DFT results

| Crystal | Space group | Functional | Spin part of the magnetisation [T] | lab value |
|---|---|---|---|---|
| Y2MnNi9 | P4/mmm | r2SCAN + SOC | 0.50 | - |
| tetragonal ZrMnPd14 | P4/mmm | r2SCAN + SOC | 0.27 | - |
| orthorhombic Mn5Rh | Cmmm | r2SCAN + SOC | 0.45 | - |
| orthorhombic MnNi3 | Pmmn | r2SCAN + SOC | 1.46 | MnNi3 (Cu3Au type, ordered, Pm-3m): saturation magnetisation 1.11 T (annealed near 400 C, low temperature, approximate) |
| tetragonal Sc2TiCo5Si2 | P4/mbm | r2SCAN + SOC | 0.26 | - |